Task: estimate the r2SCAN+rVV10 result for RbBaVSe₄ (#11).
Answer: electron DOS mass mde 3.5 m0, conduction-band effective DOS at 300 K 1.7e+20 cm⁻³, energy offset of the second conduction band from the first 0.01 eV, mh* 1.2 m0, hole DOS mass mdh 2.6 m0 and valence band effective density of states Nv at 300 K 1.1e+20 cm⁻³

Task: estimate the r2SCAN+U+rVV10 result for ZnFeI₄ (#82).
Answer: V/N 36.8 A^3/atom

Q: What does r2SCAN+rVV10 give for Nb(110) deposited on CaZrO₃(001)?
A: The equilibrium interfacial distance d0 is 1.50 angstrom.

In the lab, In2S3 (I41/amd) shows a cohesive energy of 3.45 eV per atom (heats of formation) and a density of 4.63 g/cm³.
Task: estimate the DFT (r2SCAN) result for In₂S₃ (indium(III) sulfide) (#12).
Answer: energy above hull (E_hull) 32 meV atom⁻¹, cohesive energy Ec 3.47 eV per atom and volumetric mass density 4.66 g/cm3

Q: What does DFT (r2SCAN) give for Hf₄GaAlN₂ (#187)?
A: The formation enthalpy is -1.19 eV per atom.

Task: estimate the DFT (r2SCAN) result for Be₃HgS₄ (#215).
Answer: CBM effective mass 0.22 m0

Task: estimate the DFT (r2SCAN) result for ZrGa (#141).
Answer: mean Zr Bader volume 16.5 Å3 and mean Ga Bader volume 21.9 Å3

Task: estimate the HSE06+D3 result for a sheet of SbGaSe2Te (Pm) (1 layer).
Answer: cleaving energy 0.23 J/m^2

Q: What does r2SCAN+DMFT at 600 K with a fixed double counting give for Fe₅Al₆ (#139) (double counting: fixed, bands: r2scan, kelvin: 600) (remark: with mostly assumed scattering)?
A: The electronic contribution to the thermal conductivity of the paramagnetic phase at 600 K (DMFT) is 22.1 W/(m K).

Task: estimate the DFT (r2SCAN) result for Np₂Rh₃Pt₃ (#47).
Answer: formation enthalpy -0.75 eV per atom

Task: estimate the hybrid DFT (HSE06) result for Cu₂CoSiS₄ (#31).
Answer: theoretical band gap Eg 2.26 eV

Q: What does r2SCAN shifted to the HSE06 gap give for Na₂BaPtH₈ (#164)?
A: The ordinary-ray index of refraction at a wavelength of 589 nm is 1.93 and the refractive index for 589 nm light polarised parallel to the c-axis is 1.92.

Q: What does DFT (PBEsol) give for ordered Mg₀.₆Zn₀.₄O (#166) (4 GPa)?
A: The lowest Γ-point phonon frequency excluding acoustic modes (imaginary reported as negative) is 97.00 cm-1, the orientation-averaged phonon thermal conductivity at 300 K is 11.68 W/(m K), the κL (⊥ c, 300 K) is 13.62 W/(m K), the c-axis lattice thermal conductivity at 300 K is 7.780 W/(m K) and the mean κ_lat of the monoisotopic crystal at T = 300 K is 12.04 W/(m K).

Task: estimate the DFT (r2SCAN) result for Sc(Hf)–Ta(Hf) in ordered Hf₀.₅Zr₀.₅O₂ (#7) (atomically ordered alloy).
Answer: metastable (-/2-) charge transition level above the VBM 4.36 eV and metastable (2-/3-) charge transition level above the VBM 4.50 eV

Q: What does CHGNet 0.3.0 (machine-learned potential) give for Ti₂W₁₀Al₃Cu (#42) ((001) biaxial strain, ε = +4.5%)?
A: The V/N is 16.5 A^3/atom.

Task: estimate the r2SCAN+rVV10 result for Rb₂Pd₃S₄ (#69).
Answer: net magnetization 0.00 μ_B/atom

Task: estimate the DFT (r2SCAN) result for La₂RuCuN (#123).
Answer: elastic stiffness constant C11 164 GPa, elastic stiffness constant C12 49.6 GPa, elastic stiffness constant C13 53.8 GPa, elastic stiffness constant C33 342 GPa, elastic stiffness constant C44 23.5 GPa and elastic stiffness constant C66 30.0 GPa

Q: What does r2SCAN+U give for Ba2FeO3F (P4/nmm) (at 600 K)?
A: The 50% thermal conductivity accumulation frequency is 58 cm-1 and the 90% thermal conductivity accumulation frequency is 316 cm-1.

Q: What does DFT (r2SCAN) give for a (010)-oriented La₅Gd₃O₁₂ surface (#1) (outermost layer LaO₂, subsurface La₂O₂ and, on the other side, outermost layer GdO₂, subsurface La₂O)?
A: The mean surface energy γ is 0.99 J/m^2, the height of occupied surface states above the valence-band maximum (VBM) is 0.25 eV, the empty surface state depth below EC is 0.65 eV and the mean direction-averaged surface stress (tensile positive) is 0.4 N/m.

Task: estimate the DFT (r2SCAN) result for Hf3NiSi3 (C2/m).
Answer: volumetric mass density 10.13 g/cm3, energy relative to competing phases -3 meV atom⁻¹, cohesive energy Ec 6.28 eV per atom and total DOS at the Fermi energy 0.37 per eV per atom

Task: estimate the r2SCAN+rVV10 result for K2NaTlBr6 (P21/c).
Answer: energy above hull (E_hull) 0.0 meV atom⁻¹, cohesive energy Ec 2.82 eV per atom, volumetric mass density 4.14 g/cm3 and ΔEf with SOC -1.393 eV per atom

Task: estimate the HSE06 + spin-orbit coupling result for electron carriers in C₄H₇InO₅ (#63).
Answer: maximum PF/τ at 300 K 3.6 ×10¹⁰ W/(m K² s), maximum PF/τ at 600 K 9.3 ×10¹⁰ W/(m K² s) and maximum PF/τ at 900 K 15 ×10¹⁰ W/(m K² s)

Q: What does DFT (PBEsol) give for CdZn₄S₄Se (#119)?
A: The static k value is 9.5.

Q: What does DFT (r2SCAN) give for Ca2LaNbO6 (R3)?
A: The no is 2.053 and the refractive index nc (E ∥ c) is 2.001.

Task: estimate the r2SCAN+rVV10 result for Sn₂BiSb (#166).
Answer: Bi 6p orbital occupancy per atom 3.2, band center ε_6p − EF of occupied Bi states -2.71 eV, Sb 5s orbital occupancy per atom 1.7, band center ε_5s − EF of occupied Sb states -9.21 eV, Sb 5p orbital occupancy per atom 3.3 and band center ε_5p − EF of occupied Sb states -3.02 eV

Q: What does rVV10 give for a sheet of Zr2Sn3Se10 (C2/m) (2 layers)?
A: The CBM depth below vacuum is 5.47 eV.

Task: estimate the DFT (r2SCAN) result for NpCuPO (P4/nmm).
Answer: formation enthalpy -1.89 eV per atom

Task: estimate the a hydrogen-like model (on r2SCAN+rVV10's band mass) result for Te(Bi) in Sr₄Bi₂O (#107) (remark: a hydrogen-like estimate).
Answer: EC − ED 0.01 eV and energy separation between the deepest defect level and the nearest band edge 0.01 eV

Q: What does r2SCAN+rVV10 shifted to the HSE06 gap give for C11H9F2N3O2 (P21)?
A: The threshold energy for direct absorption of 1 per micrometer is 5.15 eV, the theoretical E_onset − Eg is 0.01 eV, the threshold energy for direct absorption of 10 per micrometer is 5.49 eV, the linear absorption coefficient (direct transitions, 589 nm) is 0.00 per μm and the photovoltaic efficiency limit of a 0.5 μm film from direct optical transitions is 0.0 %.

Task: estimate the r2SCAN+rVV10 shifted to the HSE06 gap result for TlAuUSe₃ (#63).
Answer: refractive index along the a axis at 589 nm 3.41, refractive index along the b axis at 589 nm 3.12 and refractive index for 589 nm light polarised parallel to the c-axis 3.64

Task: estimate the r2SCAN+D3(BJ)+SOC result for LaPdIn₂ (#63).
Answer: near-Fermi-level density of states (DOS, window half-width ≈ 0.2 eV) 0.688 states/eV per atom

Task: estimate the DFT (r2SCAN) result for SrCa₂In₂Ge (#63).
Answer: imaginary part of the interband dielectric function at 3 eV 10 and imaginary part of the interband dielectric function at 5 eV 5.7